* ferroelectric NbLiO₃ in No. 161, conduction electrons: HSE06 with spin–orbit coupling Seebeck coefficient (1e+18 cm⁻³ doping, 300 K) -721 μV K⁻¹, Seebeck coefficient (1e+19 cm⁻³ doping, 300 K) -523 μV K⁻¹, Seebeck coefficient (1e+20 cm⁻³ doping, 300 K) -329 μV K⁻¹, Seebeck coefficient (1e+21 cm⁻³ doping, 300 K) -161 μV K⁻¹
* GaB₄N₃P₂ in No. 44: r²SCAN volume 9.4 Å3/atom
* spinel Cr₂HgS₄, (1 0 0) surface: r²SCAN surface formation energy 0.72 J/m²
* AlInTe₃ in No. 9, Al vacancy: r2SCAN+rVV10 with HSE06 band edges ZPL energy for hole capture by the -2 charge state 1.05 eV, dFC (hole capture, initial charge state -2) 0.52 eV, mean energy of the phonons coupled to hole capture by a centre of charge -2 8 meV, lower bound on the Huang–Rhys factor S for hole capture in charge state -2 65.2, classical barrier ΔEb for non-radiative hole capture in the -2 charge state 0.14 eV, emission maximum assuming radiative hole capture by a center of charge -2 0.53 eV